triclinic bikitaite (LiAlSi2O6·H2O)
functional: DFT-r2SCAN
m_e* (DOS): 0.52 m_e
effective DOS N_c (T = 300 K): 9.5e+18 cm^-3
splitting between the lowest and second-lowest conduction bands: 2.34 eV
effective mass (holes): 4.6 m_e
hole DOS effective mass: 5.3 m_e
valence-band effective DOS at room temperature: 3.1e+20 cm^-3

CuH(21-30) (space group P63mc), CuH-terminated, with CuH beneath
functional: DFT-r2SCAN
vertical relaxation of surface copper (negative towards the centre of the slab): -0.40 Å
vertical relaxation of surface hydrogen (negative towards the centre of the slab): 0.17 Å

AuCo4Ta (space group F-43m)
functional: DFT-r2SCAN
mean atomic volume: 12.8 A^3/atom

TiTl2RbCl6 (space group P-1)
functional: r²SCAN+U+rVV10
local magnetic moment on Ti: 0.83 μ_B

NaI(110)/GdAlO3(100) heterostructure
functional: r²SCAN+rVV10 with HSE06 band edges
remark: 4f levels left out
VBM of NaI relative to GdAlO3: 1.50 eV
CBM of NaI relative to GdAlO3: -0.87 eV

VRbSbI6 (space group P312)
functional: r²SCAN+U+rVV10 shifted to the HSE06 gap
n(E ⊥ c) at 589 nm: 2.46
real part of the refractive index for E ∥ c at 589 nm: 2.32

PdF4 (space group P212121)
functional: DFT-r2SCAN
energy above the convex hull: 47 meV atom⁻¹
cohesive energy E_c: 2.84 eV/atom
calculated density: 4.96 g/cm3

Pt6PdNi5 (space group Immm)
functional: DFT-r2SCAN
free-carrier plasma frequency: 5.56 eV
Fermi velocity v_F (rms): 4.01 ×10⁵ m/s
electrical resistivity times electron MFP: 8.18 ×10⁻¹⁶ Ω m²
minimum plasma energy ħω_p: 4.97 eV
highest plasma frequency ω_p in any direction: 5.92 eV
ρ_0λ along the best axis: 7.52 ×10⁻¹⁶ Ω m²

Al2PdZr (space group P4/mmm)
functional: DFT-r2SCAN
interband ε_2 at 3 eV: 13
interband ε_2 at 5 eV: 9.7

fcc Cu
functional: DFT-r2SCAN
bare intraband plasma frequency ħω_p: 9.27 eV
lowest plasmon frequency: 10.51 eV
onset of interband transitions: 1.63 eV
plasmonic figure of merit −ε′/ε″ at 633 nm: 1.1
solar absorptance of an opaque sample: 19 %
luminous transmittance T_lum for a 10 nm thin film: 38 %
measured: plasma energy = 9.3 eV (bulk, Drude parameter)

ZnCo2Ti3 (space group P4/mmm)
functional: DFT-r2SCAN
ε_1 at 633 nm: 7.6
imaginary part of the relative permittivity at 633 nm: 19

MnRbF4 (space group P21/c), 300 K
functional: r²SCAN+U
phonon thermal conductivity: 1.1 W/m-K
monoisotopic lattice thermal conductivity: 1.1 W/m-K
lattice thermal conductivity at a grain size of 100 nm: 1.0 W/m-K
lattice heat diffusivity: 0.45 mm²/s
volumetric specific heat at constant volume: 2.33 MJ/(m³ K)
heat-capacity-weighted anharmonic linewidth (% of frequency): 5.5